Crystal	Symmetry	experiment	Theory	Remark	Result
trigonal PdFeSbO6	P-31c	-	r2SCAN+U shifted to the HSE06 gap	-	photon energy at which the direct absorption coefficient reaches 1 μm⁻¹ 2.91 eV; theoretical absorption edge offset above E_g 0.15 eV; photon energy at which the direct absorption coefficient reaches 10 μm⁻¹ 3.17 eV; direct optical absorption coefficient α at λ = 589 nm 0.00 per μm; ideal solar cell efficiency for a 0.5 μm thick absorber with direct absorption only 5.5 %
Ge/ZnSe on ZnSe(110)	-	the interface of Ge with ZnSe: conduction band offset = 0.51 eV (ZnSe's edge is the higher, average of several measurements, amorphous and crystalline Ge, photoemission)	HSE06 with spin–orbit coupling	this method failed a lab check: barrier for electrons	electron barrier from Ge into ZnSe 0.053 eV
triclinic TiMnBi2O6	P1	-	r2SCAN+U	-	cell volume per atom 14.6 A^3/atom
monoclinic CaVO6P	P2_1/c	-	HSE06 hybrid DFT	-	theoretical lowest direct bandgap 4.03 eV; theoretical band gap in the presence of spin-orbit coupling 3.94 eV
monoclinic CaNTe	P2_1/c	-	r2SCAN+rVV10	-	stiffness matrix element C46 -5.8 GPa
monoclinic MoNpRbO6	C2/m	-	r2SCAN meta-GGA	-	size of the spin moment per molybdenum atom with spin-orbit interaction included 0.14 Bohr magnetons; total spin moment M_spin with spin–orbit coupling (SOC) 1.78 μB per formula unit
orthorhombic Ga3In2P3S3	Pmm2	-	r2SCAN shifted to the HSE06 gap	-	static refractive index n(0) 2.64; ε_∞ 6.96; real refractive index (589 nm) 2.85; optical anisotropy Δn in the long-wavelength limit 0.027; birefringence Δn at 589 nm 0.007; photon energy at which the direct absorption coefficient reaches 1 μm⁻¹ 2.73 eV
cubic Mn23B6	Fm-3m	-	r2SCAN meta-GGA	-	Mn 3d PDOS at E_F (states/eV/Mn atom) 0.61; B 2p PDOS at E_F (states/eV/B atom) 0.090